Within r²SCAN+rVV10, Rb2O (rubidium monoxide) (P-3m1) is found to have a heat of formation of -1.09 eV/atom. In the lab, Rb2O (Fm-3m) shows a formation enthalpy of -330.1 kJ/mol (constant-enthalpy free-energy fit from 298 K).

CaSi2 (I41/amd) was studied in r2SCAN, where its heat of formation equals -0.41 eV/atom. As measured, CaSi2 (R-3m) has a formation enthalpy of -151.04 kJ/mol.